Computed values

At the phonons at Γ and the response to a field (r²SCAN+rVV10) level, Hg(OH)F (space group #19) shows a relative permittivity ε_r (static, AMSET input) of 8.8 and an effective POP energy of 38 meV.
At the phonons at Γ and the response to a field (r²SCAN+rVV10) level, RbCu2TaTe4 (space group #40) shows a relative permittivity ε_r (static, AMSET input) of 9.6 and an effective POP energy of 8 meV.
According to phonons at Γ and the response to a field (r²SCAN+rVV10), Tl3GeTe3 (space group R-3) (temperature: 600, bands: hse06, carriers: holes, doping: 19) has a relative permittivity ε_r (static, AMSET input) of 26.7 and an effective POP energy of 10 meV.
According to phonons at Γ and the response to a field (r²SCAN), Ag2CdSiTe4 (space group #82) (temperature: 600, bands: hse06, carriers: holes, doping: 19) has a relative permittivity ε_r (static, AMSET input) of 11.4 and an effective POP energy of 18 meV.
At the phonons at Γ and the response to a field (r²SCAN+rVV10) level, Al4SiC4 (space group #62) (temperature: 900, bands: hse06, carriers: holes, doping: 19) shows a relative permittivity ε_r (static, AMSET input) of 15.5 and an effective POP energy of 83 meV.
According to phonons at Γ and the response to a field (r²SCAN), Na5SrNbP4 (space group #36) (temperature: 900, bands: hse06, carriers: holes, doping: 19) has a relative permittivity ε_r (static, AMSET input) of 10.5 and an effective POP energy of 30 meV.
According to phonons at Γ and the response to a field (r²SCAN), Ca4PdO6 (space group R-3c) has a relative permittivity ε_r (static, AMSET input) of 15.8 and an effective POP energy of 54 meV.
At the phonons at Γ and the response to a field (r²SCAN) level, antiperovskite Na3HTe (temperature: 900, bands: hse06, carriers: holes, doping: 19) shows a relative permittivity ε_r (static, AMSET input) of 11.2 and an effective POP energy of 31 meV.